DFT results

Within MGGAC, W2Sn3SSe9 [No. 156] is found to have a density of electronic states g(E) within roughly 0.4 eV on either side of the Fermi level of 0.259 states/eV per atom.